Simulation summary

## Mg2ZnTe3 (magnesium zinc telluride) (Cc, no. 9), Zn_Te, site 4a at 0.38 0.08 0.14
r²SCAN+rVV10 with HSE06 band edges results
zero-phonon line for electron capture in charge state +1: 1.69 eV
lattice relaxation energy for electron capture by the +1 charge state: 0.72 eV
mean phonon energy ħω for electron capture at q = +1: 14 meV
lower limit of the Huang-Rhys parameter for electron capture at q = +1: 50.9
classical barrier for nonradiative electron capture in the +1 charge state: 0.33 eV
luminescence band maximum for radiative capture of an electron by the defect with charge +1: 0.97 eV

## Mg-Pd-Sn compound Mg4Pd2Sn5 (P2/m, no. 10)
r2SCAN meta-GGA results
unscreened Drude ħω_p: 6.06 eV
unscreened plasma energy (minimum over polarisation directions): 4.67 eV
lowest bulk plasmon energy: 13.31 eV
−ε_1/ε_2 at 633 nm: 0.98
solar absorptivity of the opaque material: 21 %
visible light transmittance of a 10 nm film: 18 %

## CaLa2Fe3O9 (calcium lanthanum iron oxide) (Pnma, no. 62)
r²SCAN+U results
calculated E_g^dir: 0.30 eV

## Hf-Ti-Os-Al compound HfTi2Os3Al6 (Imm2, no. 44)
r2SCAN meta-GGA results
heat of formation: -0.56 eV per atom

## ZnAs6 (zinc arsenide) (Cm, no. 8)
HSE06 hybrid DFT results
volume: 27.4 Å³ per atom

## In3Te2Se2 (C2/m)
r²SCAN+rVV10 results
occupied Te 5p band centre relative to E_F: -2.71 eV
4p orbital population per Se atom (occupied states): 4.5
occupied Se 4p band centre relative to E_F: -3.32 eV

## NaEuS2 (sodium europium sulfide) (R-3m, no. 166)
r2SCAN meta-GGA results
interband ε_2 averaged over 800–2500 nm: 3.5

## UBa2Na2O2S4 (P-1, no. 2), +4.5% biaxial strain in the (001) plane
r2SCAN meta-GGA results
maximum distance from Na to its first-shell neighbors: 2.569 Å

## In (101) on top of corundum-structured Al2O3 (0001)
r²SCAN+rVV10 with HSE06 band edges results
n-type Schottky barrier height: 4.86 eV

## Li2O (111) [Fm-3m] with an Ag (111) [Fm-3m] overlayer
r²SCAN+rVV10 results
d_min (film–substrate): 2.67 Å
dipole-induced potential shift at the interface: 1.62 eV

## NaBaAsF6 (P312)
r2SCAN meta-GGA results
m_e* in the ab plane: 1.2 m0
m_e* along c: 1.4 m0

## Y6Mg23S (yttrium magnesium sulfide) (Fm-3m, no. 225)
r2SCAN meta-GGA results
heat of formation: -0.24 eV per atom

## In2GaAl2As5 (indium gallium aluminum arsenide) (I-4m2, no. 119)
r2SCAN meta-GGA results
heat of formation: -0.48 eV per atom

## Fe-Ni compound Fe3Ni (Cmmm, no. 65)
OFR2 results
remark: doubtful: it includes the strain energy of another functional's geometry
heat of formation: 0.01 eV per atom

## La3(SeO3)4F (P63mc)
r2SCAN meta-GGA results
E above hull: 0.0 meV/atom
atomisation energy per atom: 5.06 eV per atom
volumetric mass density: 4.28 g/cm³

## ZnSc2Se4 (Fd-3m)
r2SCAN meta-GGA results
3d orbital population per Zn atom (occupied states): 10
occupied Zn 3d band center relative to the valence band maximum: -6.74 eV
3d orbital population per Sc atom (occupied states): 1.6
4p orbital population per Se atom (occupied states): 4.9
occupied Se 4p band center relative to the valence band maximum: -2.31 eV

## YRu2AlC (yttrium ruthenium aluminum carbide) (Cmcm, no. 63), 99Ru Mössbauer parameters
r2SCAN meta-GGA results
ruthenium isomer shift referenced to metallic ruthenium: -0.06 mm/s
Ru quadrupole coupling constant: -0.37 mm/s
ruthenium electric field gradient (V_zz): -4.75 ×10²¹ V/m²
η of the EFG at Ru: 0.66

## CoZnSr2O2Se2 (P3m1, no. 156)
r2SCAN meta-GGA results
∂E_g/∂p: -21.0 meV/GPa
calculated V(dE_g/dV): 1.31 eV
calculated logarithmic volume derivative of the minimum direct bandgap: 1.31 eV
logarithmic derivative of the magnetic moment with respect to volume: 0.17
modulus of hydrostatic compression: 62.4 GPa

## Sc2TiO5 (Cmcm)
r2SCAN meta-GGA results
volumetric mass density: 3.62 g/cm³
atomisation energy per atom: 7.02 eV per atom

## C22H18N4O2S2 (P-1, no. 2)
r²SCAN+rVV10 results
magnitude of the S quadrupole coupling constant: 34.2 MHz
highest S NQR frequency: 19.0 MHz

## fergusonite NbLuO4 (C2/c, no. 15), Mn_Lu, 1 in 4
HISS results
calculated largest gap near E_F: 3.632 eV
calculated highest occupied to lowest unoccupied eigenvalue gap: 3.632 eV
total spin magnetic moment of the cell: 4 Bohr magnetons
largest local magnetic moment (spin contribution): 3.528 Bohr magnetons

## CeAg3I8 (cerium silver iodide) (R-3m, no. 166)
r²SCAN+rVV10 results
Ag local moment: 0.08 Bohr magnetons

## CuAlAs4 (copper aluminum arsenide) (P4_1, no. 76)
HSE06 hybrid DFT results
calculated E_g^dir: 1.35 eV

## Ca2MnWN4 (calcium manganese tungsten nitride) (Pmn2_1, no. 31), at 600 K
r2SCAN meta-GGA results
phonon thermal conductivity: 4.4 W/(m·K)
isotopically pure lattice thermal conductivity: 4.4 W/(m·K)
lattice thermal conductivity of a polycrystal with 100 nm grains: 3.3 W/(m·K)
thermal diffusivity due to phonons: 1.8 mm²/s
C_V: 2.51 MJ/(m³ K)
C_v-weighted anharmonic phonon linewidth as % of frequency: 3.9

## Ca2V2O7 (calcium vanadium oxide) (P-1, no. 2)
r²SCAN+rVV10 results
largest eigenvalue of κ_lat (r2SCAN, phonon BTE, T = 300 K): 2.95 W/(m·K)

## Sc-Ag-In compound ScAg3In (Cmcm, no. 63)
r2SCAN meta-GGA results
electronic DOS at the Fermi energy: 0.27 per eV per atom

## Sr5Ca3Te8 (strontium calcium telluride) (R-3m, no. 166)
HSE06 hybrid DFT results
calculated band-gap energy: 2.36 eV

## In2Ba2Si3O10S (Pca2_1, no. 29)
r2SCAN meta-GGA results
conduction-band effective mass: 0.46 m0

## Mn2OBr2 (I4/mmm, no. 139)
r²SCAN+U+rVV10 results
largest local moment: 4.06 Bohr magnetons
magnetization: 0.00 T
min(E_non-FM) − E_FM: -106.8 meV per magnetic atom

## Ba-Rh-Ir-In compound Ba2RhIrIn4 (Amm2, no. 38)
r2SCAN meta-GGA results
average Bader volume per Ba atom: 27.5 Å3
average Bader volume per Rh atom: 24.5 Å3
average Bader volume per Ir atom: 27.5 Å3
average Bader volume per In atom: 25.8 Å3

## Hf6C5O (C2/m)
r2SCAN meta-GGA results
C44: 194 GPa
C55: 197 GPa
C66: 190 GPa
C15: -6.3 GPa
C25: 11.0 GPa
C35: 2.2 GPa

## BaIn4Te7 (barium indium telluride) (Pc, no. 7)
r²SCAN+rVV10 results
heat of formation: -0.70 eV per atom